According to r2SCAN with HSE06 band edges, Zn_Li in Li4SeO5 (space group C2/c, #15) (site (0.2, 0.34, 0.15), multiplicity 8, Wyckoff letter f) (remark: further charges may be stable) has a ZPL energy for hole capture by the -1 charge state of 3.30 eV, a structural relaxation energy after a defect of charge -1 captures a hole of 1.21 eV, an average phonon energy for hole capture in charge state -1 of 59 meV, a lower bound on the Huang–Rhys factor S for hole capture in charge state -1 of 20.5 and a PL peak position for radiative hole capture by the -1 charge state of 2.09 eV.